Task: estimate the DFT-r2SCAN result for Zn2VN3 (space group No. 36) (temperature: 300 K).
Answer: 3rd-order/2nd-order force ratio in percent for thermal displacements with classical statistics 16, four-phonon share of heat-carrying phonon scattering in per cent 6 and percent of lattice heat conduction due to interband phonon tunneling 1